Calculated properties

[r²SCAN+rVV10] HfZr2N2H [P-3m1]: ρ_calc = 9.13 g/cm³, energy relative to the most stable decomposition products = 62 meV per atom, cohesive energy (E_coh) = 6.61 eV atom⁻¹, DOS at the Fermi level = 0.48 per eV per atom
[PBEsol] Cu4La3Ge4 [I-43m, cubic]: ρ_calc = 7.408 g/cm³, mean nearest-neighbor separation = 2.580 Å, a-axis length = 7.554 Å, ⟨dNN⟩ (Ge site, 4-fold coordination) = 2.470 Å
[r²SCAN+U] Zn2FeScO5 [P-3m1]: ρ_calc = 4.97 g/cm³, energy relative to the most stable decomposition products = 23 meV per atom
[r²SCAN] Ti8O5N3F8 [Pm, monoclinic]: ρ_calc = 3.96 g/cm³, energy relative to the most stable decomposition products = 141 meV per atom, cohesive energy (E_coh) = 6.03 eV atom⁻¹
[r²SCAN] Ge3Se2S [C2/m]: ρ_calc = 5.28 g/cm³
[r²SCAN+rVV10] TlPtAlSe4 [P-1], no spin: ρ_calc = 6.92 g/cm³, cohesive energy (E_coh) = 3.82 eV atom⁻¹, DOS at the Fermi level = 0.037 per eV per atom
[r²SCAN] Zr2SrO5 [Cmmm, orthorhombic]: ρ_calc = 5.11 g/cm³, cohesive energy (E_coh) = 7.00 eV atom⁻¹
[r²SCAN+U] V3MgO7 [Pmmn, orthorhombic]: ρ_calc = 3.65 g/cm³, energy relative to the most stable decomposition products = 32 meV per atom
[r²SCAN] Fe5Mn2Ta [I4/mmm, tetragonal] (remark: elastically unstable): ρ_calc = 9.13 g/cm³
[r²SCAN] TiP3TeO12 [R3c, rhombohedral] (remark: metallic, and in good metals electrons carry most of the heat): ρ_calc = 3.22 g/cm³, vl = 6.37 km/s, vt = 3.44 km/s, vm = 3.84 km/s, characteristic Debye temperature Θ = 475 K, minimal lattice thermal conductivity (k_min) = 1.3 W/m-K
[PBEsol] Ra2LaMoO6 [Fm-3m]: ρ_calc = 8.091 g/cm³, mean nearest-neighbor separation = 2.218 Å, a-axis length = 8.630 Å, ⟨dNN⟩ (La site, 6-fold coordination) = 2.356 Å
[r²SCAN+rVV10] amorphous Si39Bi33Pb28 oxide (remark: a learned potential made the glass): density d = 6.46 g/cm³
[r²SCAN] ReMo5LaSe2S6 [P1, triclinic]: ρ_calc = 6.57 g/cm³, cohesive energy (E_coh) = 5.21 eV atom⁻¹
[PBEsol] Hf2PdTe6 [R-3]: ρ_calc = 8.038 g/cm³, mean nearest-neighbor separation = 2.770 Å, a-axis length = 6.598 Å, c = 20.20 Å, average distance between Pd and its 6 nearest neighbours = 2.747 Å, average distance between Hf and its 6 nearest neighbours = 2.848 Å
[r²SCAN] fluorite-type Sn2Pt [Fm-3m, cubic]: ρ_calc = 10.56 g/cm³, cohesive energy (E_coh) = 4.51 eV atom⁻¹, DOS at the Fermi level = 0.303 per eV per atom
[r²SCAN+rVV10] scheelite-type LuVO4 [I41/a]: ρ_calc = 7.16 g/cm³, energy relative to the most stable decomposition products = -192 meV per atom, cohesive energy (E_coh) = 6.77 eV atom⁻¹; vs lab value: LuVO4 (zircon-type, I41/amd): density 6.266 g/cm³ (single crystal, 296 K, X-ray density, single-crystal X-ray diffraction)
[PBEsol] Ta3VCN3 [P3m1, trigonal]: ρ_calc = 13.10 g/cm³, mean nearest-neighbor separation = 2.168 Å, a-axis length = 2.908 Å, c = 11.21 Å, ⟨dNN⟩ (Ta site, 6-fold coordination) = 2.208 Å
[r²SCAN] amorphous Zr0.5Al0.19B0.31 (remark: a learned potential made the glass): density d = 5.44 g/cm³
[PBEsol] Cs2La4Y2Ge5Se7 [P1]: ρ_calc = 5.21 g/cm³, energy relative to the most stable decomposition products = 141 meV per atom, DOS at the Fermi level = 0.17 per eV per atom
[r²SCAN] MoWIr4In2 [P4/mmm]: ρ_calc = 16.73 g/cm³, mean nearest-neighbor separation = 2.753 Å, a-axis length = 4.065 Å, c = 7.679 Å, ⟨dNN⟩ (In site, 12-fold coordination) = 2.880 Å
[r²SCAN+U+rVV10] BiCoMn2O6 [P2/c]: ρ_calc = 7.40 g/cm³, energy relative to the most stable decomposition products = 43 meV per atom
[r²SCAN+rVV10] ScMgCuTe3 [P2_1/m, monoclinic] (remark: elastically unstable): ρ_calc = 5.67 g/cm³
[r²SCAN+rVV10] amorphous Ge–Se (30 at.% Ge and 70 at.% Se) (remark: a learned potential made the glass): density d = 4.05 g/cm³
[r²SCAN] Ba2GeS4 [Pnma, orthorhombic]: ρ_calc = 4.09 g/cm³, energy relative to the most stable decomposition products = 18 meV per atom, cohesive energy (E_coh) = 4.52 eV atom⁻¹; vs lab value: density 4.185 g/cm³ (orthorhombic, calculated from X-ray cell)